Simulation summary

When Rb2MnTe2 (space group Ibam) (at 300 K) is calculated with r2SCAN+rVV10, the median speed of heat-carrying phonons along the highest-κ direction is 1.2 km/s and the median relaxation time of heat-carrying phonons along the highest-κ direction is 8.4 ps.

When the 193Ir Mössbauer spectrum of HfVIrAl (space group F-43m) is calculated with DFT-r2SCAN, the iridium isomer shift referenced to metallic iridium is 0.55 mm/s and the Mössbauer quadrupole splitting of iridium is 0.00 mm/s.

When Cs4AuCuAs2 (space group C2/m, no. 12) is calculated with DFT-r2SCAN, the softest optical mode frequency at q = 0 (negative if unstable) is 34.05 1/cm.

When TlCaYCl6 (space group P-31c, no. 163) is calculated with r2SCAN+rVV10, the DOS effective mass md* of the conduction band is 3.6 m0, the CB effective density of states at room temperature is 1.7e+20 cm⁻³, the energy difference between the first and second conduction bands is 0.00 eV, the effective mass of holes is 0.98 m0, the hole DOS mass mdh is 0.93 m0 and the effective density of states in the valence band at room temperature is 2.3e+19 cm⁻³.

When Rb2HgSnSe4 (space group I-42m) (on the lattice of K2HgSnSe4) is calculated with DFT-r2SCAN, the reciprocal of the direction-averaged inverse hole effective mass is 0.716 m0, the G_Hill is 15.65 GPa, the Hill Young's modulus EH is 40.05 GPa, the single-crystal elastic constant C11 is 50.77 GPa and the single-crystal elastic constant C12 is 17.58 GPa.

When SnGeF6 (space group Fm-3m, no. 225) is calculated with DFT-r2SCAN, the incompressibility is 58 GPa.

When Mn2SnS4 (space group Cmmm, no. 65) is calculated with DFT-r2SCAN, the magnetization M is 0.00 μB/atom.

We ran DFT-r2SCAN on Ti3VO8 (space group Immm, no. 71) (+1.5% (100) biaxial strain) and found that its longest O–X distance (X = first-shell neighbor) is 1.998 angstrom and its strain component in the direction normal to (100) is -1.064 %.

When LaInGe (space group Cmcm, no. 63) is calculated with DFT-r2SCAN, the lanthanum 5d occupation number per atom is 2.1, the occupied La 5d band center relative to the Fermi level is -2.17 eV, the lanthanum 4f occupation number per atom is 0.2, the occupied La 4f band center relative to the Fermi level is -1.36 eV, the indium 5s occupation number per atom is 1.1 and the occupied In 5s band center relative to the Fermi level is -5.52 eV.

When In4TeSe5 (space group Imma, no. 74) is calculated with r2SCAN+rVV10, the magnetization M is 0.00 μB/atom.

We ran DFT-r2SCAN on Li4RhF7 (space group F-43m) and found that its energy separation between the two highest valence bands is 0.00 eV.

When the complex formed by a vacancy on the nitrogen sublattice and beryllium on the boron site (V_{N}–Be_{B}) in c-BN is calculated with DFT-r2SCAN (remark: Be_B–v_N(-2) has rearranged away from the named sites; v_N can rearrange into a lower defect), the complex binding energy for (Be_{B}-V_{N})′′ formed from Be_{B}′ + V_{N}′ (isolated defects minus complex) is 0.18 eV.

We ran DFT-r2SCAN on a (111)-oriented TaVRe2 surface (space group Fm-3m, no. 225) and found that its specific surface energy is 3.71 J/m2.

We ran r2SCAN shifted to the HSE06 gap on Ho2Cu2O2SeS (space group P4mm, no. 99) (remark: 4f levels left out) and found that its calculated absorption edge offset above Eg is 0.05 eV, its direct absorption edge (α = 10 μm⁻¹) is 3.63 eV, its direct contribution to the absorption coefficient at 589 nm is 0.00 per μm and its ideal solar cell efficiency for a 0.5 μm thick absorber with direct absorption only is 11.0 %.

We ran r2SCAN+rVV10 on CH8CuN2O5P2 (space group C2/c, no. 15) and found that its calculated Eg is 1.20 eV.

When CaAg2SiS4 (space group I222) is calculated with r2SCAN+D3(BJ) (remark: doubtful: it includes the strain energy of another functional's geometry), the E_f is -1.01 eV per atom.

When Mg3Pd3Ga (space group R-3m) is calculated with DFT-r2SCAN, the main component Vzz of the EFG tensor at Mg is 2.38 ×10²¹ V/m², the quadrupole asymmetry parameter for magnesium is 0.25, the magnitude of CQ(Mg) is 11.4 MHz, the highest Mg NQR frequency is 3.39 MHz, the main component Vzz of the EFG tensor at Pd is 8.15 ×10²¹ V/m² and the quadrupole asymmetry parameter for palladium is 0.16.

We ran PBEsol+DMFT on CsCoS2 (space group Immm, no. 71) (-2.4% axial strain in the [001] direction) and found that its maximum dynamically screened moment of a d shell in the paramagnetic state is 0.692 μB, its largest instantaneous d-shell magnetic moment is 1.673 μB and its mass enhancement m*/m is 1.674.

We ran DFT-r2SCAN on a (010)-oriented epsilon-Cu3Sn surface (space group Pmmn, no. 59) (terminated by a half-occupied layer of CuSn over 2 Cu) and found that its specific surface energy is 1.13 J/m2.

When electrons in SrZr4(AsO4)6 (space group R-3) is calculated with r2SCAN + SOC, the Seebeck coefficient at 900 K and a carrier concentration of 1e+18 cm⁻³ is -772 μV K⁻¹, the Seebeck coefficient at 900 K and a carrier concentration of 1e+19 cm⁻³ is -573 μV K⁻¹, the Seebeck coefficient at 900 K and a carrier concentration of 1e+20 cm⁻³ is -375 μV K⁻¹ and the Seebeck coefficient at 900 K and a carrier concentration of 1e+21 cm⁻³ is -179 μV K⁻¹.

When Rb4CeU3Te8 (space group R-3m, no. 166) is calculated with r2SCAN+rVV10, the calculated Eg is 0.22 eV.

When conduction electrons in Sc3RhC4 (space group C2/m, no. 12) is calculated with r2SCAN + SOC (remark: The undoped crystal's own electrons and holes change the coefficient by 10 μV/K or more up to 10²¹ per cm³ at 300 K, up to 10²¹ at 600 K and up to 10²¹ at 900 K, and the second set's often at heavier doping and lower temperature too. Those values, of which some even have their sign reversed, hang on the overlap, and on giving electrons and holes the same relaxation time. r2SCAN can close a real gap), the Seebeck coefficient at 600 K and a carrier concentration of 1e+18 cm⁻³ is 19 μV K⁻¹, the Seebeck coefficient at 600 K and a carrier concentration of 1e+19 cm⁻³ is 19 μV K⁻¹, the Seebeck coefficient at 600 K and a carrier concentration of 1e+20 cm⁻³ is 16 μV K⁻¹ and the Seebeck coefficient at 600 K and a carrier concentration of 1e+21 cm⁻³ is -9 μV K⁻¹.

We ran DFT-HSE06 on Mn2Fe(PO4)3 (space group C2/c, no. 15) and found that its maximum absolute local magnetic moment on Fe (atomic-sphere integration) is 4.08 μB and its maximum absolute local magnetic moment on Mn (atomic-sphere integration) is 3.27 μB.

When Co2Ni5Rh (space group Pbam, no. 55) is calculated with DFT-r2SCAN, the Co local moment is 2.09 μB and the Rh local moment is 0.86 μB.